VTa intermetallic in P4/nmm, tetragonal by revTPSS → volume of the conventional unit cell 61.83 Å³, number of atoms in the cell 4
CGeSi₂ in P4̄m2, tetragonal by HSE06 → unit cell volume 60.15 Å³, number of formula units Z 1
NiSnSb2S6 in R3 by r2SCAN+rVV10 → volume of the unit cell (hexagonal axes) 688.2 Å³, number of atoms in the cell 30
lutetium scandium aluminum oxide Lu₂ScAlO₆ in C2/m, monoclinic by WC → conventional cell volume 220.4 Å³, number of atoms in the cell 20
VO in R-3 by r2SCAN → unit cell volume (hexagonal axes, 36 atoms) 362.2 Å³
sodium lithium oxide NaLi₅O₆ in R32, rhombohedral by OFR2 → unit cell volume (hexagonal axes, Z = 3) 324.4 Å³
BaOSb₂Sr₂Zn in I4mm, tetragonal by PBEsol → volume of the conventional unit cell 429.4 Å³, number of formula units Z 2
RbVF4 in Cmcm by r2SCAN+U → volume of the unit cell (Z = 4) 394.3 Å³, volume per atom 16.43 Å³
beryllium cadmium zinc telluride Be₂CdZnTe₄ in Cm, monoclinic by r2SCAN → conventional cell volume 430.3 Å³, number of formula units Z 2, volume per atom 26.90 Å³
C₂Ge₂PbSi₃ in P3m1, trigonal by rev-vdW-DF2 → volume of the conventional unit cell 132.8 Å³, number of formula units Z 1, volume per atom 16.61 Å³
AsIn₃N₂ in P3m1, trigonal by OFR2 → conventional cell volume 114.9 Å³, number of atoms in the cell 6
tin zinc selenide SnZnSe₂ in R3m, rhombohedral by HSE06+D3(BJ) → conventional cell volume (hexagonal axes, 12 atoms) 312.0 Å³, volume per atom 26.00 Å³
Zr₂ScFe₂Cu intermetallic in I4mm, tetragonal by PBEsol → unit cell volume (24 atoms) 374.4 Å³
GeP₂S₂Zn₃ in Pmc2₁, orthorhombic by HSE06 → unit cell volume (Z = 2) 321.3 Å³
CaSnF6 in Fm-3m by vdW-DF-C09 → volume of the conventional unit cell 609.4 Å³, number of formula units Z 4
lutetium indium sulfide LuInS₂ in P6₃/mmc, hexagonal by MACE-MPA-0 (machine-learned potential) → conventional cell volume 198.8 Å³, number of atoms in the cell 8
FeIO₆Sr in P312, trigonal by PBEsol (remark: not the ground state) → unit cell volume 124.8 Å³, number of formula units Z 1, volume per atom 13.86 Å³
Th5Bi3 in P63/mcm by r2SCAN+rVV10 → conventional cell volume 508.2 Å³, number of formula units Z 2
vanadium chromium boride VCrB in Ima2, orthorhombic by PBEsol → unit cell volume 116.1 Å³, number of atoms in the cell 12, volume per atom 9.674 Å³
Ta₄Ni₃ intermetallic in P6/mmm, hexagonal by r2SCAN → unit cell volume 101.9 Å³, number of atoms in the cell 7
tantalum niobium carbide TaNb₂C₃ in P3̄m1, trigonal by PBEsol → unit cell volume (Z = 1) 65.95 Å³
RbB2F7 in Imm2 by r2SCAN0 → conventional cell volume (20 atoms) 338.0 Å³
O₃PRb in Cmcm, orthorhombic by r2SCAN+rVV10 → cell volume V 359.2 Å³, number of formula units Z 4, volume per atom 17.96 Å³
AsBO₃ in P2₁/c, monoclinic by r2SCAN+rVV10 → volume of the conventional unit cell (20 atoms) 249.8 Å³
Mo4S7Te in R3m by r2SCAN → conventional cell volume (hexagonal axes) 695.6 Å³, number of formula units Z 3
AuP₂Si in P4̄m2, tetragonal by r2SCAN-L → unit-cell volume (4 atoms) 78.41 Å³
InZr₂Ti intermetallic in P4/mmm, tetragonal by OFR2 → unit cell volume 83.66 Å³, number of atoms in the cell 4, volume per atom 20.92 Å³
NbCo₃Al₂ intermetallic in P4/mmm, tetragonal by PBEsol → conventional cell volume (Z = 1) 72.23 Å³
zirconium titanium oxide ZrTiO₄ in C2/m, monoclinic by rigid-ion Morse (force field) → cell volume V 312.2 Å³, number of atoms in the cell 24
HP-Bi₂O₃ by HSE06 → unit cell volume (Z = 4) 326.5 Å³, volume per atom 16.32 Å³
Ge₂N₉Ti₆ in P3̄m1, trigonal by r2SCAN → unit cell volume (17 atoms) 177.5 Å³
Ca₂O₇P₂ in C2/m, monoclinic by PET-OMat-S (machine-learned potential) → conventional cell volume (22 atoms) 296.2 Å³